Computed values

[HSE06] tetragonal InNaO₂ (I4̄2d, no. 122) (remark: doubtful: it relaxed to a cell whose proportions differ from the given one's by over 8%): unit cell volume (Z = 4) = 254.7 Å³
[PET-OMat-S (machine-learned potential)] GeSc2Te4 (I-4m2): unit cell volume (14 atoms) = 412.8 Å³, volume per atom = 29.48 Å³
[HSE12] orthorhombic As₃GaIn₃Sb (Amm2, no. 38): unit cell volume (16 atoms) = 452.6 Å³, volume per atom = 28.29 Å³
[PET-OMat-S (machine-learned potential)] cubic ordered Li₂Se₀.₇₅S₀.₂₅ (Pm3̄m, no. 221): unit cell volume (12 atoms) = 208.4 Å³
[GGA-PBEsol] PdNi2AgSn2 (Cmmm): unit cell volume (12 atoms) = 210.0 Å³, volume per atom = 17.50 Å³
[GGA-PBEsol] Pd4TeSe3S4 (P1): unit cell volume = 249.0 Å³, number of formula units Z = 1
[r²SCAN] hexagonal Hf₂Sn (P6₃/mmc, no. 194): unit cell volume (6 atoms) = 127.9 Å³
[r²SCAN] NiAs-type AuSn: unit cell volume (Z = 2) = 92.00 Å³, volume per atom = 23.00 Å³
[r²SCAN] orthorhombic Ir₃Nb₂Rh (Cmmm, no. 65): unit cell volume = 181.8 Å³, number of formula units Z = 2
[r²SCAN] In3Ga2N5 (Imm2): unit cell volume (20 atoms) = 275.6 Å³, volume per atom = 13.78 Å³
[r²SCAN] orthorhombic AuGd₂Ge (Amm2, no. 38): unit cell volume (Z = 2) = 195.0 Å³, volume per atom = 24.37 Å³
[MACE-MPA-0 (machine-learned potential)] trigonal ordered In₀.₅Ga₀.₅Sb (P3m1, no. 156): unit cell volume = 131.6 Å³, number of atoms in the cell = 4, volume per atom = 32.91 Å³